PET-OMAD-S (machine-learned potential) run on TiTaC2 in P4/mmm, no. 123 finished: unit cell volume (4 atoms) = 41.75 Å³
r2SCAN meta-GGA run on ReSr2O3N in Cmcm, no. 63 finished: unit cell volume (28 atoms) = 388.1 Å³
r2SCAN+U run on NiHgGe2O6 in C2/c, no. 15 finished: unit cell volume (40 atoms) = 489.6 Å³
HSE06 hybrid DFT run on AuGa3O6 in P2/m finished: unit cell volume (Z = 1) = 128.9 Å³
r2SCANh run on zinc-blende LaN finished: unit cell volume = 175.4 Å³, number of atoms in the cell = 8
r2SCAN+rVV10 run on C12H8Cl2MnN4 in P21/c, no. 14 finished: unit cell volume = 621.5 Å³, number of formula units Z = 2, volume per atom = 11.51 Å³
DFT-LDA run on Al5As3Sb2 in I-4m2, no. 119 finished: unit cell volume = 492.7 Å³, number of formula units Z = 2
HSE06 hybrid DFT run on SnRh2Cd in Fm-3m, no. 225 finished: unit cell volume = 259.0 Å³, number of formula units Z = 4
r2SCAN+U+rVV10 run on CuAs2F8 in C2/m, no. 12 finished: unit cell volume = 330.4 Å³, number of formula units Z = 2
r2SCAN meta-GGA run on Ga3Y6O2 in I4/mmm, no. 139 finished: unit cell volume = 492.7 Å³, number of atoms in the cell = 22, volume per atom = 22.40 Å³
DFT-LDA run on Hg4CdSeTe4 in Imm2, no. 44 finished: unit cell volume = 630.4 Å³, number of formula units Z = 2
r2SCAN+rVV10 run on Sn2CdS3 in Imm2, no. 44 finished: unit cell volume = 300.7 Å³, number of atoms in the cell = 12
r2SCAN meta-GGA run on BiNiTm in F-43m, no. 216 finished: unit cell volume = 258.5 Å³, number of formula units Z = 4
HSE06 hybrid DFT run on Mn2HfCa3O9 in P-3m1, no. 164 finished: unit cell volume = 169.4 Å³, number of atoms in the cell = 15, volume per atom = 11.30 Å³
r2SCAN meta-GGA run on Cs2LaAgBr6 in Fm-3m finished: unit cell volume = 1525 Å³, number of formula units Z = 4
DFT (PBE) run on Sn3Si in R3m finished: unit cell volume (hexagonal axes) = 384.6 Å³, number of formula units Z = 3
r2SCAN+rVV10 run on Nb2RbCsCl6 in Fm-3m, no. 225 finished: unit cell volume = 1062 Å³, number of formula units Z = 4
SOGGA run on ZnNaCsS2 in C2/c, no. 15 finished: unit cell volume = 509.0 Å³, number of formula units Z = 4
r2SCAN meta-GGA run on V4Ti in P42/mnm, no. 136 finished: unit cell volume = 427.8 Å³, number of formula units Z = 6
DFT (PBE) run on YLuAl6O12 in P1 finished: unit cell volume (Z = 1) = 224.6 Å³
r2SCAN+rVV10 run on Al2Si in P-3m1 finished: unit cell volume (3 atoms) = 55.43 Å³
DFT (PBE) run on Mo2CoS4 in C2/m finished: unit cell volume (14 atoms) = 213.0 Å³
r2SCAN meta-GGA run on YLaMg4 in F-43m, no. 216 finished: unit cell volume = 651.7 Å³, number of formula units Z = 4
DFT (PBEsol) run on In2BSb3 in I-4m2, no. 119 finished: unit cell volume = 340.2 Å³, number of atoms in the cell = 12
r2SCAN meta-GGA run on Al3Ge in Pm-3m finished: unit cell volume (Z = 1) = 66.16 Å³
PET-MAD-S 1.6 (machine-learned potential) run on IrCS4 in P21/c, no. 14 finished: unit cell volume = 217.1 Å³, number of formula units Z = 2
HSE06+D3(BJ) run on In5N4 in R-3m, no. 166 finished: unit cell volume (hexagonal axes) = 365.2 Å³, number of atoms in the cell = 27, volume per atom = 13.53 Å³
r2SCAN meta-GGA run on Lu2ScHf6 in C2/m finished: unit cell volume (Z = 4) = 850.3 Å³
r2SCAN+rVV10 run on MgGeSe3 in P21/m finished: unit cell volume (10 atoms) = 259.8 Å³, volume per atom = 25.98 Å³
r2SCAN+U run on PaCrBiO5 in C2/c, no. 15 finished: unit cell volume (32 atoms) = 510.4 Å³
r2SCANh run on Hf2LiN3 in C2/m, no. 12 finished: unit cell volume = 271.7 Å³, number of atoms in the cell = 24
SevenNet-l3i5 (machine-learned potential) run on AuCs2H5 in I4mm, no. 107 finished: unit cell volume (16 atoms) = 368.4 Å³, volume per atom = 23.02 Å³